Computed values

We ran mBEEF on ZrIrRhNi in Pmmm and found that its average DOS within approximately ±0.2 eV of the Fermi level is 0.835 states/eV per atom and its mean carrier speed at the Fermi energy is 3.671 10⁵ m/s.
We ran r2SCAN+U on La2MnGaO6 in P21/c and found that its B/G is 2.02, its vl is 6.25 km/s, its shear sound velocity is 3.41 km/s, its mean sound velocity vm is 3.80 km/s, its ΘD is 493 K and its minimum lattice contribution to the thermal conductivity is 1.4 W/(m·K).
We ran r²SCAN on Ag2 F8 Zn1 in P2_1/c, #14 (temperature: 300 K) and found that its cutoff frequency for 50% of the phonon heat transport in 100 nm grains is 46 cm⁻¹ and its cutoff frequency for 90% of the phonon heat transport in 100 nm grains is 173 cm⁻¹.
When Al2 K1 O6 Sb1 in I4/mmm, #139 is calculated with r²SCAN, the volumetric mass density is 5.13 g/cm^3, the E_compound − E_competing phases is 318 meV per atom and the cohesive energy is 4.99 eV atom⁻¹.